DFT results

compound & space group & functional & result \\
\hline
Al$_{2}$Ga$_{3}$InCo$_{6}$ & Cm & SevenNet-l3i5 (machine-learned potential) & unit cell volume 298.3 Å³; number of formula units Z 2 \\
WMoSe3S & P3m1 & rev-vdW-DF2 & unit cell volume 119.2 Å³; number of formula units Z 1; volume per atom 19.86 Å³ \\
Ti$_{2}$ScNaO$_{6}$ & R$\bar{3}$ & r2SCAN & unit cell volume (hexagonal axes, 30 atoms) 396.0 Å³ \\
La$_{2}$SeF$_{2}$Cl$_{2}$ & R$\bar{3}$m & LDA & unit cell volume (hexagonal axes) 447.8 Å³; number of formula units Z 3 \\
LaMnTl & P4/nmm & r2SCAN & unit cell volume 162.8 Å³; number of formula units Z 2 \\
ErNi₆Ge₄Si₂ & P6/mmm, no. 191 & PBE & unit cell volume 175.4 Å³; number of atoms in the cell 13 \\
Pb$_{2}$SeS & P4/mmm & PET-OMAD-S (machine-learned potential) & unit cell volume (4 atoms) 108.4 Å³ \\
Bi$_{11}$Sr$_{4}$ & P$\bar{1}$ & r2SCAN+rVV10 & unit cell volume (15 atoms) 503.2 Å³; volume per atom 33.55 Å³ \\
AlGaSb$_{2}$ & I$\bar{4}$2d & r2SCAN & unit cell volume 466.4 Å³; number of atoms in the cell 16 \\
InNaK$_{2}$Br$_{4}$ & P4/mmm & r2SCAN & unit cell volume 273.7 Å³; number of formula units Z 1 \\
Ra$_{2}$NaIO$_{6}$ & Fm$\bar{3}$m & HSE06 & unit cell volume 612.8 Å³; number of atoms in the cell 40 \\
Al2SbP & P-4m2 & SevenNet-0 (machine-learned potential) & unit cell volume 99.08 Å³; number of formula units Z 1 \\
AlCuRu$_{2}$ & Fm$\bar{3}$m & PET-OMat-S (machine-learned potential) & unit cell volume 212.6 Å³; number of formula units Z 4; volume per atom 13.29 Å³ \\
CeB$_{6}$ & Pm$\bar{3}$m & SevenNet-l3i5 (machine-learned potential) & unit cell volume 69.68 Å³; number of formula units Z 1 \\
AlBP$_{2}$ & P3m1 & PBE & unit cell volume (Z = 1) 64.68 Å³; volume per atom 16.17 Å³ \\
InTlP$_{2}$Se$_{6}$ & R$\bar{3}$ & r2SCAN+rVV10 & unit cell volume (hexagonal axes, Z = 6) 1674 Å³ \\
SrNbSe3 & Pm-3m & r2SCAN & unit cell volume (5 atoms) 131.3 Å³ \\
alpha-Sn & - & OFR2 & unit cell volume 275.5 Å³; number of atoms in the cell 8 \\
BeSe$_{2}$ & Pnnm & r2SCAN & unit cell volume (Z = 2) 106.9 Å³; volume per atom 17.81 Å³ \\
Tl$_{5}$HP$_{2}$O$_{7}$ & P1 & r2SCAN+rVV10 & unit cell volume (Z = 1) 280.8 Å³ \\
NiGe$_{3}$S$_{2}$Te$_{2}$ & R$\bar{3}$m & r2SCAN & unit cell volume (hexagonal axes) 491.7 Å³; number of atoms in the cell 24 \\
InAlTl$_{2}$Se$_{4}$ & I$\bar{4}$2m & rev-vdW-DF2 & unit cell volume 445.1 Å³; number of formula units Z 2; volume per atom 27.82 Å³ \\
MnNaP & P4/nmm & r2SCAN & unit cell volume (Z = 2) 112.3 Å³ \\
RuCo$_{2}$Si$_{6}$ & P$\bar{3}$m1 & PBE & unit cell volume 122.1 Å³; number of atoms in the cell 9 \\
SnCu$_{2}$STe$_{2}$ & P3m1 & LDA & unit cell volume 122.1 Å³; number of atoms in the cell 6 \\
NiPt7Al4 & Pm & PBEsol & unit cell volume 168.9 Å³; number of formula units Z 1; volume per atom 14.07 Å³ \\
Co7Ni8Ga & P4/mmm & r2SCAN & unit cell volume 172.3 Å³; number of atoms in the cell 16; volume per atom 10.77 Å³ \\
Au$_{2}$CsAs & Fd$\bar{3}$m & r2SCAN & unit cell volume (32 atoms) 1355 Å³ \\
Re$_{8}$TiZr$_{3}$ & P3m1 & r2SCAN & unit cell volume 204.8 Å³; number of atoms in the cell 12 \\
Cu$_{2}$LaSi$_{2}$ & I4/mmm & CHGNet 0.3.0 (machine-learned potential) & unit cell volume 172.0 Å³; number of atoms in the cell 10 \\
Sn4Se2TeS & C2/m & PBEsol & unit cell volume 427.2 Å³; number of atoms in the cell 16 \\
Ti2Zn2Al & I4/mmm & r2SCAN & unit cell volume 152.8 Å³; number of formula units Z 2 \\